DFT results

[hybrid DFT (HSE06)] UPdCu4 (space group F-43m): ΔH_f = -0.06 eV/atom
[r²SCAN with HSE06 band edges] cubic TiFeRuSi (space group F-43m), hydrogen interstitial (Hᵢ), in the growth limit that most favours this defect: formation energy E_f of the defect with charge +1 for a Fermi level at the top of the valence band = 1.46 eV, formation energy E_f of the defect with charge 0 for a Fermi level at the top of the valence band = 2.83 eV